First-principles data

| formula | space group | case | method | softest optical mode frequency at q = 0 (negative if unstable) [cm^-1] |
|---|---|---|---|---|
| Ga2SbB2P5 | Cm | - | HSE06 | 61.32 |
| Ni2In3 | P-3m1 | +1.6% uniaxial strain along [11-20], other dimensions held | PBEsol | 107.0 |
| As2SSe2 | R-3m | (0001) in-plane biaxial strain of +3%, no out-of-plane cell relaxation | vdW-DF-cx | 34.26 |
| Pb2Sn2HgSe5 | Cm | - | PET-MAD-S 1.6 (machine-learned potential) | 22.68 |